[r2SCAN] CaAg4Sn12 (Im-3): volume-specific absorption cross-section σ_abs/V of a small sphere in H₂O (400–700 nm) = 12 μm²/μm³, volume-specific absorption cross-section σ_abs/V of a small sphere in H₂O (700–1350 nm) = 2.5 μm²/μm³
[r²SCAN+rVV10 with HSE06 band edges] Ag2InGaSe4 (I-4): p-type pinning level above the valence band edge = 0.00 eV, n-type Fermi-level limit below the conduction band edge = 0.12 eV
[HISS] Sr2PtAuGa12 (I4/mmm): mean atomic volume = 19.6 A^3/atom
[r2SCAN] Hf2Au6Zn (C2/m): plasma frequency = 4.00 eV, Fermi velocity vF (rms) = 5.92 ×10⁵ m/s, figure of merit ρ0λ = 20.6 ×10⁻¹⁶ Ω m², lowest free-carrier plasma energy = 3.19 eV, highest plasma frequency ωp in any direction = 4.67 eV, product of bulk resistivity and mean free path (ρ0λ) along the optimal axis = 15.9 ×10⁻¹⁶ Ω m²
[r2SCAN] La2Mg3Pt2Al (Cm): zz component of the Al electric-field-gradient tensor in its principal axis system = 1.22 ×10²¹ V/m², EFG asymmetry parameter η at the Al site = 0.40, magnitude of CQ(Al) = 4.32 MHz, highest nuclear quadrupole resonance frequency of aluminum = 1.26 MHz
[HSE06 + SOC] InAs/InxAl1−xAs (x = 0.5625) interface (substrate: GaAs0.375Sb0.625(001)): conduction band discontinuity ΔEc (positive if higher in the second layer) = 0.593 eV, valence band discontinuity ΔEv (positive if higher in the first layer) = 0.315 eV, calculated band gap of the first layer = 0.319 eV, calculated band gap of the second layer = 1.227 eV
[r2SCAN] Sr2Pd2Al (Fdd2), +1% biaxial strain parallel to (001): d_max from Pd to its first coordination shell = 2.578 Å, out-of-plane strain normal to (001) = -0.900 %
[r²SCAN+rVV10] Mn5GePo3 (P4/nmm): formation energy from the elements = -0.27 eV atom⁻¹
[r2SCAN] HfZrFeRh (F-43m): size of the spin moment per hafnium atom with spin-orbit interaction included = 0.24 μ_B, size of the spin moment per zirconium atom with spin-orbit interaction included = 0.27 μ_B, size of the spin moment per iron atom with spin-orbit interaction included = 1.80 μ_B, size of the spin moment per rhodium atom with spin-orbit interaction included = 0.30 μ_B, total spin magnetization with SOC = 1.05 μB per formula unit
[r2SCAN] LaBSe3 (P2_1/c): zz component of the La electric-field-gradient tensor in its principal axis system = 7.69 ×10²¹ V/m², EFG asymmetry parameter η at the La site = 0.25, magnitude of CQ(La) = 38.3 MHz, highest nuclear quadrupole resonance frequency of lanthanum = 8.16 MHz, zz component of the B electric-field-gradient tensor in its principal axis system = -1.96 ×10²¹ V/m², EFG asymmetry parameter η at the B site = 0.21
[r2SCAN] Zn3(PO4)2 (zinc orthophosphate) (R3): mass per unit volume = 3.81 g/cm^3, energy relative to competing phases = 27 meV/atom [measured: Zn3(PO4)2 (monoclinic): density 4 g/cm³ (288 K)]
[r²SCAN+D3(BJ)] TaO2 (Fmm2): cell parameter a = 2.932 Å, unit-cell parameter b = 9.942 Å, unit cell dimension c = 5.149 Å, mass per unit volume = 9.424 g/cm^3, mean distance to the closest neighbouring atom = 2.011 Å [measured: TaO2 (phase not stated): density 10 g/cm³ (tetragonal)]
[r2SCAN] WCoPt6 (C2/m): magnetic moment per atom = 0.30 Bohr magnetons per atom
[r2SCAN] V2Mn4Al3 (P-3m1), (10-10) surface: work function φ = 3.93 eV
[HSE06 + SOC] LaCuSi (P6_3/mmc): Sa (undoped, 300 K) = -13 μV K⁻¹, Sa (undoped, 600 K) = -24 μV K⁻¹, Sa (undoped, 900 K) = -29 μV K⁻¹, intrinsic c-axis thermopower at 300 K = -14 μV K⁻¹, intrinsic c-axis thermopower at 600 K = -32 μV K⁻¹, intrinsic c-axis thermopower at 900 K = -53 μV K⁻¹
[r2SCAN] Sc3Mo4 (I4/mmm): plasma frequency = 3.98 eV, Fermi velocity vF (rms) = 3.76 ×10⁵ m/s, figure of merit ρ0λ = 12.5 ×10⁻¹⁶ Ω m², lowest free-carrier plasma energy = 2.10 eV, highest plasma frequency ωp in any direction = 4.65 eV, product of bulk resistivity and mean free path (ρ0λ) along the optimal axis = 9.33 ×10⁻¹⁶ Ω m²
[r²SCAN+U] GdTiO3 (Pnma): shear modulus = 76 GPa, elastic modulus (E) = 200 GPa
[r²SCAN + SOC] Ag2CdSnTe4 (I-42m) (remark: The undoped crystal's own electrons and holes change the coefficient by 10 μV/K or more up to 10¹⁹ per cm³ at 300 K, up to 10¹⁹ at 600 K and up to 10²⁰ at 900 K, and the second set's often at heavier doping and lower temperature too. Those values, of which some even have their sign reversed, hang on the gap, and on giving electrons and holes the same relaxation time. r2SCAN usually makes a gap too narrow. HSE06 gives these bands a gap of 0.38 eV): conductivity-to-relaxation-time ratio (undoped, a direction, 300 K) = 0.31 ×10¹⁸ per Ω m s, conductivity-to-relaxation-time ratio (undoped, a direction, 600 K) = 1.1 ×10¹⁸ per Ω m s, conductivity-to-relaxation-time ratio (undoped, a direction, 900 K) = 2.6 ×10¹⁸ per Ω m s, c-axis electrical conductivity per relaxation time σ/τ of the undoped material at 300 K = 0.26 ×10¹⁸ per Ω m s, c-axis electrical conductivity per relaxation time σ/τ of the undoped material at 600 K = 0.95 ×10¹⁸ per Ω m s, c-axis electrical conductivity per relaxation time σ/τ of the undoped material at 900 K = 2.2 ×10¹⁸ per Ω m s
[r²SCAN+U+rVV10] KCuPuBr6 (C2/c): zz component of the K electric-field-gradient tensor in its principal axis system = -0.51 ×10²¹ V/m², EFG asymmetry parameter η at the K site = 0.95, magnitude of CQ(K) = 0.746 MHz, highest nuclear quadrupole resonance frequency of potassium = 0.425 MHz, zz component of the Cu electric-field-gradient tensor in its principal axis system = 3.96 ×10²¹ V/m², EFG asymmetry parameter η at the Cu site = 0.21
[SevenNet-l3i5 (machine-learned potential)] ScTi2AsO6 (R3): bulk modulus B = 97 GPa
[r²SCAN+rVV10] monoclinic NbSb2(10-1) deposited on cubic ZrRh3(111): work of separation = 2.63 J/m^2, d_min (film–substrate) = 2.50 Å, work function of the film minus that of the substrate = 0.342 eV
[r2SCAN] Ce2Tc3Cu (C2/m): n(Ce 5d) per atom summed over filled states = 2.6, mean energy of the filled cerium 5d states measured from the Fermi level = -2.36 eV, n(Ce 4f) per atom summed over filled states = 1.1, mean energy of the filled cerium 4f states measured from the Fermi level = -0.90 eV, n(Tc 4d) per atom summed over filled states = 6.1, mean energy of the filled technetium 4d states measured from the Fermi level = -2.34 eV
[r2SCAN] Dion–Jacobson rubidium lanthanum tantalate: E_above_hull = 14 meV/atom, energy of cohesion = 6.88 eV atom⁻¹, mass per unit volume = 6.87 g/cm^3, E_form (SOC) = -3.202 eV atom⁻¹
[r2SCAN] MgTiZn (P4/nmm): shear modulus = 41.8 GPa, elastic modulus (E) = 103 GPa, lateral contraction ratio ν = 0.23, mass per unit volume = 4.30 g/cm^3, bulk modulus −V(∂P/∂V) = 63.4 GPa, universal anisotropy factor AU = 1.7
[a hydrogen-like model (on r²SCAN+rVV10's band mass)] β-tin(II) sulfide (Cmcm), hydrogen at an interstitial site (remark: a hydrogen-like estimate): donor transition level below the conduction band minimum = 0.00 eV, depth of the defect's deepest level from the nearer band edge = 0.00 eV
[HSE06] Ag6MgF12 (R-3): calculated band gap = 0.00 eV
[v2-sregTM] A15 Ta3Au: density of states within about 0.4 eV of the Fermi energy = 1.117 states/eV per atom
[r2SCAN] YbP (ytterbium monophosphide) (Fm-3m): imaginary part of the interband dielectric function at 0.5 eV = 26, imaginary part of the interband dielectric function at 0.75 eV = 19, imaginary part of the interband dielectric function at 1 eV = 21, imaginary part of the interband dielectric function at 1.25 eV = 9.6, imaginary part of the interband dielectric function at 1.5 eV = 6.9, imaginary part of the interband dielectric function at 2 eV = 5.7
[r2SCAN] HfZrNi10 (Pmmm): zz component of the Hf electric-field-gradient tensor in its principal axis system = 25.4 ×10²¹ V/m², EFG asymmetry parameter η at the Hf site = 0.01, magnitude of CQ(Hf) = 2070 MHz, highest nuclear quadrupole resonance frequency of hafnium = 444 MHz, zz component of the Zr electric-field-gradient tensor in its principal axis system = 9.74 ×10²¹ V/m², EFG asymmetry parameter η at the Zr site = 0.00
[PBEsol+D3(BJ)] CsMg4Bi3 (P4/mmm): directionally averaged hole effective mass (harmonic mean) = 0.126 m_e, polycrystalline shear modulus in the Voigt-Reuss-Hill approximation = 17.64 GPa, VRH Young's modulus = 43.56 GPa, elastic stiffness c11 = 60.79 GPa, elastic stiffness c12 = 12.96 GPa
[r2SCAN] CsCl-type cesium iodide, cesium vacancy hopping, q = -1 (remark: not checked against measurements): migration energy for a nearest-neighbour jump of 4.62 Å = 0.40 eV
[r²SCAN+U] Ca4Mn3SbO12 (P-1): average Bader charge of Ca = 1.60 e, average Bader charge of Mn = 1.96 e, average Bader charge of Sb = 3.07 e, average Bader charge of O = -1.28 e